{"formula": "orthorhombic RuIrSr4O8", "sg": "Cmmm, #65", "xc": "DFT-PBEsol", "remark": "doubtful", "conventional cell volume [Å³]": 376.9, "number of atoms in the cell": 28}
{"formula": "K3Sr2PaS6", "sg": "C2/m", "xc": "r2SCAN+rVV10", "cell volume (Z = 2) [Å³]": 669.8}
{"formula": "monoclinic Sn2Ag3Au3", "sg": "Pm, #6", "xc": "DFT-PBEsol", "unit-cell volume (8 atoms) [Å³]": 150.5, "volume per atom [Å³]": 18.81}
{"formula": "monoclinic Zn3Mg4O7", "sg": "Cm, #8", "xc": "SevenNet-l3i5 (machine-learned potential)", "conventional cell volume [Å³]": 276.6, "number of formula units Z": 2}